DFT results

Crystal, Space group, Method, Remark, Result
Ir8Ge, I4/mmm, GFN1-xTB (tight binding), -, volume of the unit cell 247.4 Å³; number of atoms in the cell 18; volume per atom 13.74 Å³
La3In2, Immm, DFT-PBEsol, -, conventional cell volume 305.0 Å³; number of atoms in the cell 10
Bi2WO6, Pca21, DFT-r2SCAN, -, cell volume V 499.3 Å³; number of atoms in the cell 36
ZrTi2TaVN5, Imm2, AM05, doubtful, volume of the unit cell (20 atoms) 199.5 Å³
CsRbZn2Bi2, P4mm, DFT-HSE06, -, cell volume V 211.6 Å³; number of formula units Z 1; volume per atom 35.27 Å³
AlCo2Cu4, P1, DFT-r2SCAN, -, unit cell volume 81.48 Å³; number of formula units Z 1
Ca3Ni, Pnma, DFT-PBE, -, cell volume 484.0 Å³; number of atoms in the cell 16
Ba6ZrSe8, Fm-3m, DFT-r2SCAN, -, unit-cell volume 2219 Å³; number of atoms in the cell 60
ZrNb3C4, Cmmm, HSE03, -, unit-cell volume (Z = 2) 183.3 Å³
Cs2Se3, Cmc21, DFT-r2SCAN, -, unit cell volume (20 atoms) 782.2 Å³
Li4Ir3Al5, Imm2, DFT-r2SCAN, -, cell volume (24 atoms) 323.3 Å³
Zn4PS2Br, Pmn21, DFT-HSE06, -, conventional cell volume 349.3 Å³; number of formula units Z 2; volume per atom 21.83 Å³
GeSi3, Cmcm, GFN1-xTB (tight binding), -, cell volume V 361.2 Å³; number of formula units Z 4; volume per atom 22.57 Å³
BaSrIn2As2, Pm, DFT-PBE, -, unit cell volume 195.7 Å³; number of formula units Z 1
SnWO5, I4mm, MACE-MPA-0 (machine-learned potential), -, unit cell volume (14 atoms) 271.3 Å³
In3Al5N8, P3m1, DFT-r2SCAN, -, volume of the unit cell 196.4 Å³; number of atoms in the cell 16
tungstic oxide, P21/c, DFT-r2SCAN, -, unit cell volume (Z = 4) 213.0 Å³
ZnHg3Se2Te2, Cmm2, vdW-DF3-opt1, -, cell volume V 486.1 Å³; number of formula units Z 2; volume per atom 30.38 Å³
HgZn2S3, P21, DFT-r2SCAN, -, unit cell volume 258.1 Å³; number of atoms in the cell 12; volume per atom 21.50 Å³
In4Te2S, Pnnm, r2SCAN+rVV10, -, unit cell volume 826.0 Å³; number of atoms in the cell 28
Sr2In7Ga, P-4m2, DFT-r2SCAN, -, volume of the conventional unit cell 283.5 Å³; number of atoms in the cell 10
AlGaN2, R3m, MACE-MPA-0 (machine-learned potential), -, unit cell volume (hexagonal axes) 133.9 Å³; number of atoms in the cell 12
Mg2Zn3HgO6, C2, PBEsol+D3(BJ), -, volume of the conventional unit cell (24 atoms) 245.4 Å³; volume per atom 10.23 Å³
CoGa2, P4/mmm, PET-OMat-S (machine-learned potential), -, unit cell volume (Z = 1) 43.94 Å³